DFT results

Q: What does DFT-r2SCAN give for monoclinic Ta4BSe5 (C2/m)?
A: The avg. Bader vol. (Ta) is 13.4 Å^3, the avg. Bader vol. (B) is 12.4 Å^3 and the avg. Bader vol. (Se) is 26.0 Å^3.

Task: estimate the DFT-r2SCAN result for orthorhombic CaInGaSn (Pmmm).
Answer: ⟨q_Bader⟩(Ca) 1.31 e, ⟨q_Bader⟩(In) -0.20 e, ⟨q_Bader⟩(Ga) -0.45 e and ⟨q_Bader⟩(Sn) -0.66 e